Formula & Symmetry & Theory & Result \\
\hline
trigonal Rb6OTe2 & P-3m1 & r2SCAN+D3(BJ)-ATM & conventional cell volume (9 atoms) 327.8 Å³ \\
triclinic Cs3CoO5 & P-1 & r2SCAN+U & conventional cell volume 402.1 Å³; number of formula units Z 2 \\
monoclinic AlInP2 & Cm & DFT-PBEsol & conventional cell volume 364.2 Å³; number of formula units Z 4 \\
rock-salt TlCl & Fm-3m & MS2 & conventional cell volume (8 atoms) 262.2 Å³; volume per atom 32.77 Å³ \\